Q: What does r2SCAN+rVV10 give for CeMnRbS₃ (Cmcm, orthorhombic)?
A: The energy above hull is 31 meV/atom, the cohesive energy is 4.75 eV/atom and the density is 3.78 g/cm³.

Q: What does r2SCAN+U+rVV10 give for Br₃MoSe (P2/c, monoclinic)?
A: The energy above hull is 160 meV/atom and the density is 4.92 g/cm³.

Task: estimate the r²SCAN result for CaGa₃LaO₇ (Cmm2, orthorhombic).
Answer: energy above hull 2 meV/atom, cohesive energy 5.54 eV/atom and density 4.99 g/cm³

Task: estimate the r²SCAN result for AgO₅SeV (Pbcm, orthorhombic).
Answer: energy above hull 0.0 meV/atom, cohesive energy 4.48 eV/atom and density 4.83 g/cm³

Task: estimate the r2SCAN+rVV10 result for CuC₅NH₅Cl₃ (P1̄, triclinic).
Answer: energy above hull 156 meV/atom, cohesive energy 4.51 eV/atom and density 2.30 g/cm³

Task: estimate the r2SCAN+rVV10 result for CsLiPu₂Se₄ (Cmcm, orthorhombic).
Answer: energy above hull 0.0 meV/atom, cohesive energy 4.37 eV/atom, density 6.77 g/cm³ and formation energy with spin-orbit coupling -1.764 eV/atom

Q: What does r2SCAN+rVV10 give for ordered Ba₀.₇₅Sr₀.₂₅S (P4/mmm, tetragonal)?
A: The energy above hull is 20 meV/atom, the cohesive energy is 5.05 eV/atom and the density is 4.15 g/cm³.

Task: estimate the r2SCAN+rVV10 result for Rb2SrPaTe4 (P2/m).
Answer: energy above hull 1 meV/atom, cohesive energy 4.02 eV/atom, density 5.21 g/cm³ and formation energy with spin-orbit coupling -1.449 eV/atom